rhombohedral La6IrO12 (R-3, rhombohedral) by r2SCAN, quasi-harmonic to first order, at constant pressure, with the electrons' part, if any -> C_P (r²SCAN, T = 300 K) 403 J/(mol K)
rhombohedral V2CAs2 (R-3m, rhombohedral), biaxial ε_∥ = +1.5%, (0001) plane by PBEsol+DMFT -> electronic heat capacity coefficient 9.515 mJ/(mol K²)
trigonal BaSr2RuSb2O6 (P3m1, trigonal), +3% biaxial (0001) strain at constant perpendicular cell length by PBEsol+DMFT -> electronic heat capacity coefficient 8.28 mJ/(mol K²)
monoclinic Ba3P3N7 (P2/c, monoclinic) by r²SCAN -> vibrational entropy S_vib at T = 50 K 23 J/(mol K), vibrational entropy S_vib at T = 100 K 72 J/(mol K), vibrational entropy S_vib at T = 200 K 161 J/(mol K), vibrational entropy S_vib at T = 298 K 238 J/(mol K), vibrational entropy S_vib at T = 600 K 415 J/(mol K), vibrational entropy S_vib at T = 1000 K 566 J/(mol K)
PbYCuS3 (Pnma), element: Pb by a learned potential, harmonic, on a structure that the potential relaxed and DFT didn't -> first phononic band gap edge ratio from a machine-learned interatomic potential (upper/lower, 1 when there is no gap) 1.09, ZPE (MLIP) 31.2 meV atom⁻¹, S_vib (298 K, MLIP) 215.4 J/(mol K), average vibrational frequency of Pb from a machine-learning potential 51 1/cm, rms displacement of Pb along one axis at 298 K from a machine-learned potential 0.155 angstrom
orthorhombic KVO3 (Pbcm, orthorhombic) by r2SCAN+U, harmonic, at constant volume -> harmonic isochoric heat capacity at 298 K from r2SCAN with a Hubbard U correction 95.5 J/(mol K)
tetragonal CaPt3As (I4mm, tetragonal) by r²SCAN -> distance to the convex hull 37 meV atom⁻¹, cohesive energy per atom 5.18 eV per atom, density of states at the Fermi energy 0.56 per eV per atom, unrenormalized Sommerfeld coefficient γ_0 6.55 mJ/(mol K²), density 12.64 g/cc, formation energy per atom including spin-orbit coupling -0.748 eV per atom
monoclinic ScZr3Cr8Al6C6 (Cm, monoclinic), double counting: fixed, bands: pbesol, kelvin: 600 by PBEsol+DMFT at 600 K with a fixed double counting -> percentage of magnetic-ion-derived states at the poorer edge of the DMFT gap E_g, reported as 0 if E_g is zero or set by a wide band 0.00 %, electronic heat capacity coefficient by DMFT 70 mJ/(mol K²)
tetragonal NbNiRuGa (I-4m2, tetragonal) by r²SCAN -> distance to the convex hull 97 meV atom⁻¹, cohesive energy per atom 5.45 eV per atom, density of states at the Fermi energy 0.19 per eV per atom, unrenormalized Sommerfeld coefficient γ_0 1.76 mJ/(mol K²), density 9.61 g/cc
cubic Co2FeAl (Fm-3m, cubic) by r²SCAN -> distance to the convex hull 0.0 meV atom⁻¹, cohesive energy per atom 4.82 eV per atom, density of states at the Fermi energy 0.23 per eV per atom, unrenormalized Sommerfeld coefficient γ_0 2.12 mJ/(mol K²), density 7.36 g/cc
rhombohedral Ru4Co (R-3m, rhombohedral) by PBEsol+DMFT -> electronic heat capacity coefficient 20.625 mJ/(mol K²)
orthorhombic IrCo3Ni (Imm2, orthorhombic), biaxial ε_∥ = -2%, (010) plane by PBEsol+DMFT -> electronic heat capacity coefficient 48.305 mJ/(mol K²)